Computed values

[r2SCAN+rVV10] rubidium actinium neptunium telluride Rb4Ac3NpTe8 (R-3m, No. 166): other spins edge below the valence band top = 0.63 eV, other spins edge above the conduction band bottom = 0.14 eV
[r2SCAN+U] Mn2(SO4)3 (C2/c, No. 15): other spins edge below the valence band top = 0.21 eV, other spins edge above the conduction band bottom = 2.49 eV
[r2SCAN+U] calcium magnesium vanadium oxide CaMg30VO32 (P4/mmm, No. 123): other spins edge below the valence band top = 3.04 eV, other spins edge above the conduction band bottom = 0.05 eV
[r2SCAN+rVV10] cesium silver uranium sulfide CsAgUS3 (Cmcm, No. 63): other spins edge below the valence band top = 1.04 eV, other spins edge above the conduction band bottom = 1.15 eV